| Formula | Space group | Method | Remark | Result | experimental value |
|---|---|---|---|---|---|
| perovskite SrFeO₃ | - | hybrid DFT (HSE06) | - | magnitude of the largest Fe magnetic moment within atomic spheres 3.53 Bohr magnetons | ordered moment 2.7 μB (cubic perovskite, for Fe, 77 K, stoichiometric, helical order) |
| DyCrTeO₆ | P-31c, #163 | hybrid DFT (HSE06) | 4f moments left out | magnitude of the largest Cr magnetic moment within atomic spheres 2.45 Bohr magnetons | - |
| LiO₂ | Pbca, #61 | hybrid DFT (HSE06) | - | magnitude of the largest O magnetic moment within atomic spheres 0.31 Bohr magnetons | - |
| Tl₂CdCoF₆ | P2/m, #10 | hybrid DFT (HSE06) | - | magnitude of the largest Co magnetic moment within atomic spheres 2.65 Bohr magnetons | - |
| Sr₆YCr(BO₃)₆ | R-3, #148 | hybrid DFT (HSE06) | - | magnitude of the largest Cr magnetic moment within atomic spheres 2.47 Bohr magnetons | - |
| CsYVBr₆ | P312, #149 | hybrid DFT (HSE06) | - | magnitude of the largest V magnetic moment within atomic spheres 2.60 Bohr magnetons | - |
| NiInHfSe₃ | Cmcm, #63 | hybrid DFT (HSE06) | - | magnitude of the largest Ni magnetic moment within atomic spheres 0.90 Bohr magnetons | - |
| Rb3LiCo2F9 | P-1 | hybrid DFT (HSE06) | - | magnitude of the largest Co magnetic moment within atomic spheres 2.94 Bohr magnetons; magnitude of the largest F magnetic moment within atomic spheres 0.10 Bohr magnetons | - |
| Bi₂CuTiS₅ | Cmc2₁, #36 | hybrid DFT (HSE06) | - | magnitude of the largest Ti magnetic moment within atomic spheres 0.31 Bohr magnetons | - |
| Li2Cr3NbO8 | P63mc | hybrid DFT (HSE06) | - | magnitude of the largest Cr magnetic moment within atomic spheres 2.42 Bohr magnetons | - |
| CaAgZn₂F₈ | I-4m2, #119 | hybrid DFT (HSE06) | - | magnitude of the largest Ag magnetic moment within atomic spheres 0.68 Bohr magnetons | - |
| Rb₂MoI₂Cl₄ | I4/mmm, #139 | hybrid DFT (HSE06) | - | magnitude of the largest Mo magnetic moment within atomic spheres 1.38 Bohr magnetons | - |
| (NH₄)₂Fe(C₂O₄)Cl₃·2H₂O | P2₁/m, #11 | hybrid DFT (HSE06) | - | magnitude of the largest Fe magnetic moment within atomic spheres 4.04 Bohr magnetons; magnitude of the largest Cl magnetic moment within atomic spheres 0.11 Bohr magnetons | - |
| Ce₂AlTaN₅ | Cmc2₁, #36 | hybrid DFT (HSE06) | - | magnitude of the largest Ce magnetic moment within atomic spheres 0.66 Bohr magnetons | - |
| K₃Ag₂FeCl₉ | C2/m, #12 | hybrid DFT (HSE06) | - | magnitude of the largest Fe magnetic moment within atomic spheres 4.05 Bohr magnetons; magnitude of the largest Ag magnetic moment within atomic spheres 0.17 Bohr magnetons; magnitude of the largest Cl magnetic moment within atomic spheres 0.15 Bohr magnetons | - |
| CaNiIO₆ | P312, #149 | hybrid DFT (HSE06) | - | magnitude of the largest Ni magnetic moment within atomic spheres 0.87 Bohr magnetons | - |
| K₆Tl₃Cl₁₄ | P3, #143 | hybrid DFT (HSE06) | - | magnitude of the largest Tl magnetic moment within atomic spheres 0.23 Bohr magnetons; magnitude of the largest Cl magnetic moment within atomic spheres 0.14 Bohr magnetons | - |
| Sr₂TiWO₆ | P-1, #2 | hybrid DFT (HSE06) | - | magnitude of the largest W magnetic moment within atomic spheres 0.72 Bohr magnetons | - |
| Mn₂Ge₃O₈ | C2/m, #12 | hybrid DFT (HSE06) | - | magnitude of the largest Mn magnetic moment within atomic spheres 4.21 Bohr magnetons | - |
| Mn₃Fe₂Ge₃O₁₂ | Ia-3d, #230 | hybrid DFT (HSE06) | - | magnitude of the largest Mn magnetic moment within atomic spheres 4.42 Bohr magnetons; magnitude of the largest Fe magnetic moment within atomic spheres 4.08 Bohr magnetons | - |
| LiCu2PdCl6 | P1 | hybrid DFT (HSE06) | - | magnitude of the largest Cu magnetic moment within atomic spheres 0.56 Bohr magnetons | - |
| ZnInMoO₄ | Imma, #74 | hybrid DFT (HSE06) | - | magnitude of the largest Mo magnetic moment within atomic spheres 1.70 Bohr magnetons | - |
| Sr₄Ca₄Mn₇TiO₂₄ | Cm, #8 | hybrid DFT (HSE06) | - | magnitude of the largest Mn magnetic moment within atomic spheres 2.56 Bohr magnetons | - |
| Tl₂UCl₆ | C2/m, #12 | hybrid DFT (HSE06) | - | magnitude of the largest U magnetic moment within atomic spheres 1.86 Bohr magnetons | - |